First-principles data

## WMoSe4 [P-6m2, no. 187]
r2SCAN + SOC results
remark: The undoped crystal's own electrons and holes change the coefficient by 10 μV/K or more up to 10¹⁸ per cm³ at 900 K, and the second set's often at heavier doping and lower temperature too. Those values hang on the gap, and on giving electrons and holes the same relaxation time. r2SCAN usually makes a gap too narrow. HSE06 gives these bands a gap of 1.27 eV
Sa (undoped, 600 K): -9 uV/K
Sa (undoped, 900 K): 37 uV/K
Seebeck coefficient Sc of the undoped material at 600 K: -467 uV/K
Seebeck coefficient Sc of the undoped material at 900 K: -412 uV/K

## FeOCl-type titanium nitride iodide
HSE06 + SOC results
Seebeck coefficient Sc of the undoped material at 300 K: 940 uV/K
Seebeck coefficient Sc of the undoped material at 600 K: 563 uV/K
Seebeck coefficient Sc of the undoped material at 900 K: 444 uV/K